Simulation summary

r²SCAN gives SrO (P6₃/mmc) (temp. 600 K) a frequency below which heat is carried (50%) of 85 cm-1 and a frequency below which heat is carried (90%) of 169 cm-1.

r2SCAN+rVV10 gives C₆H₁₂MnN₈O₄ (P-1) an electron effective mass of 1.90 m_e.

r²SCAN gives BaC₂O₄ (P-1) a volume of 14.3 Å³/atom.

r2SCAN with spin–orbit coupling gives Bi₂VY₆ (P-62m) a magnetic anisotropy constant of -0.10 MJ/m³ and a magnetic anisotropy energy of -0.17 meV per magnetic atom.

r²SCAN gives AuPtLa₂ (Pmc2₁) a formation energy of -1.10 eV/atom.

r2SCAN+rVV10 gives La3YSb2 (Ibam) a sizes of spin moments (with spin-orbit coupling, La) of 0.21 μB and a net spin moment (with spin-orbit coupling) of 1.40 μB per formula unit.

r²SCAN gives Sc4Cu3Ag (P4/mmm) a width of hyperbolic range of 0.00 eV and a mean interband ε2 from 800 to 2500 nm of 21.

r²SCAN predicts that In₂TlIO₈ (Cmmm) has an electron effective mass of 0.20 m_e.

DD-RSH-CAM predicts that the V(O) defect in schafarzikite-type MgSb₂O₄ (8h position, fractional coordinates 0.13, 0.4, 0) (remark: further charges may be stable) has a transition level above valence band (+2/0) of 2.56 eV and a transition level below conduction band (+2/0) of 1.70 eV.

HSE12 gives BiPd₆Te₂ (I4mm) a calculated band gap of 0.00 eV.

r2SCAN+U gives the MoKCs₂F₆ (111) surface (Fm-3m) (terminated by a half-occupied layer of K over Cs, from the bulk band edges) a surface ionization energy of 3.40 eV.

r²SCAN gives Na₄H₂O (Pbam) an energy above hull of 45 meV/atom, a cohesive energy of 2.39 eV/atom and a density of 1.71 g/cm³.

r²SCAN predicts that AuCa₂N (Cmcm) has a mean Bader basin volume (Ca) of 13.6 Å³, a mean Bader basin volume (Au) of 31.3 Å³ and a mean Bader basin volume (N) of 20.2 Å³.

r²SCAN predicts that MnGe (P6/mmm) has a states at the Fermi level per eV per atom of its element (Mn 3d) of 0.43, a states at the Fermi level per eV per atom of its element (Ge 4s) of 0.010 and a states at the Fermi level per eV per atom of its element (Ge 4p) of 0.14.

r2SCAN with spin–orbit coupling predicts that Ga₄CdP₄S (R3m) has a undoped Seebeck coefficient (a, 900 K) of -447 μV/K and a undoped Seebeck coefficient (c, 900 K) of -666 μV/K.

r²SCAN gives MoNb₃C₄ (Cmmm) a magnetic moment of 0.00 μB/atom.